Formula	Space group	Functional	Result
Ni2NbAl	Fm-3m	DFT-r2SCAN	unit-cell volume 210.4 Å³; number of formula units Z 4; volume per atom 13.15 Å³
CoCu2	P-62m	HISS	unit-cell volume 112.3 Å³; number of atoms in the cell 9
ZnO	R3m	DFT-r2SCAN	unit-cell volume (hexagonal axes) 213.9 Å³; number of atoms in the cell 18
monoclinic SnSi5Ge6	Cm	GFN1-xTB (tight binding)	unit-cell volume 570.9 Å³; number of atoms in the cell 24; volume per atom 23.79 Å³
ScAl3N4	P-43m	DFT-HSE06	unit-cell volume 90.89 Å³; number of formula units Z 1
Ti2MnGa2	P4/mbm	DFT-r2SCAN	unit-cell volume 158.2 Å³; number of formula units Z 2; volume per atom 15.82 Å³
triclinic C8H6N2O2Te4	P-1	r2SCAN+D3(BJ)-ATM	unit-cell volume 323.7 Å³; number of atoms in the cell 22; volume per atom 14.72 Å³
rhombohedral Rb2KMn3Br9	R-3m	r2SCAN+U+rVV10	unit-cell volume (hexagonal axes, 45 atoms) 1365 Å³